Calculated properties

According to r²SCAN+U+rVV10, Ba2MnI6 (space group P21/c, monoclinic) has a modulus of rigidity of 9 GPa and an E-modulus of 24 GPa. According to DFT (r2SCAN), CdSc2O4 (space group Fd-3m, cubic) has a modulus of rigidity of 59 GPa and an E-modulus of 158 GPa. According to r²SCAN+rVV10, ordered BaSe0.75S0.25 (space group R-3m, rhombohedral) has a modulus of rigidity of 24.2 GPa, an E-modulus of 61.0 GPa, a Poisson's ratio of 0.26, a density of 4.83 g/cm³, a bulk modulus of elasticity of 42.1 GPa and a universal anisotropy index A^U of 1.1. According to DFT (r2SCAN), Ba2Ag2ZnO2Se2 (space group I4/mmm, tetragonal) has a modulus of rigidity of 34.5 GPa, an E-modulus of 88.7 GPa, a Poisson's ratio of 0.28, a density of 6.84 g/cm³, a bulk modulus of elasticity of 65.5 GPa and a universal anisotropy index A^U of 0.62.